DFT results

- Cr2Co3Ni3 (space group Fmmm): vdW-DF-cx (remark: doubtful; another spin order may be lower) net moment 1.42 μB/formula unit
- CrSiSe3 (space group R-3): PBE0 (remark: other calculations of this phase find no net moment) net moment 3.0 μB/formula unit
- cubic CoZn (space group Pm-3m): WC (remark: doubtful) net moment 0.61 μB/formula unit
- tetragonal Ru2TaGe (space group I4/mmm): r²SCAN (remark: the magnetic order is undecided) net moment 0.9 μB/formula unit
- monoclinic LiNdS2 (space group Cm): r²SCAN (remark: 4f moments left out) net moment 0.00 μB/formula unit
- tetragonal MnNi5Ga2 (space group I4/mmm): r²SCAN net moment 0.00 μB/formula unit
- monoclinic Ag2SnTe2S (space group Cc): HSEsol net moment 0.00 μB/formula unit
- tetragonal CaRh4P3 (space group P4/mmm): r²SCAN net moment 0.00 μB/formula unit
- tetragonal FePtCu2 (space group I-4m2): DFT-LDA net moment 3.19 μB/formula unit
- tetragonal Hg2GeTe4 (space group I-42m): r2SCAN+rVV10 net moment 0.00 μB/formula unit
- ZrTa3Re4 (space group R3m): r²SCAN net moment 0.00 μB/formula unit
- tetragonal Ba4ZrNb9O18 (space group I4/mmm): r²SCAN net moment 0.00 μB/formula unit
- orthorhombic Mg7Si2B10 (space group Pmn2_1): r²SCAN net moment 0.00 μB/formula unit
- hexagonal barium zinc orthosilicate (space group P6_3): r2SCANh net moment 0.00 μB/formula unit
- monoclinic yttrium oxyhydroxide (space group P2_1/m): r²SCAN net moment 0.00 μB/formula unit
- tetragonal PmIr2P2 (space group P4/nmm): r²SCAN (remark: 4f moments left out) net moment 0.00 μB/formula unit
- HfTa3C4 (space group Pm-3m): r²SCAN net moment 0.00 μB/formula unit
- monoclinic Co2Pd3Ni4 (space group C2/m): r²SCAN net moment 7.78 μB/formula unit
- tetragonal Cu3Fe8AlO16 (space group P-4m2): r2SCAN+U (remark: the magnetic order is undecided) net moment 10.00 μB/formula unit
- KScP2S7 (space group C2): HSEsol net moment 0.00 μB/formula unit
- orthorhombic Mg2NiB6 (space group Pbam): r²SCAN (remark: the magnetic order is undecided) net moment 0.00 μB/formula unit
- orthorhombic MgCoGe2 (space group Cmcm): r²SCAN net moment 0.00 μB/formula unit
- tetragonal HfMnGa5 (space group P4/mmm): r²SCAN net moment 0.00 μB/formula unit
- Ba2SmCu3O7 (space group Pmmm): GGA-PBEsol (remark: another spin order may be lower) net moment 4.52 μB/formula unit
- monoclinic Cu3NiBr8 (space group C2/m): r2SCAN+U+rVV10 net moment 0.00 μB/formula unit
- monoclinic Na2UTiO6 (space group P2_1/c): r²SCAN net moment 0.00 μB/formula unit
- trigonal potassium tellurite (space group P-3): r2SCANh net moment 0.00 μB/formula unit
- monoclinic Fe10Pt17Al3 (space group P2/m): r²SCAN net moment 36.37 μB/formula unit
- tetragonal Ce3BiO4 (space group P4/mmm): r²SCAN net moment 0.00 μB/formula unit
- cubic Co3Au (space group Pm-3m): GGA-PBEsol (remark: another spin order may be lower) net moment 5.27 μB/formula unit
- orthorhombic bilayer strontium ruthenate (space group Ccce): r²SCAN (remark: the magnetic order is undecided) net moment 4.00 μB/formula unit
- cubic Dy6Ni16Al7 (space group Fm-3m): r²SCAN (remark: 4f moments left out) net moment 0.99 μB/formula unit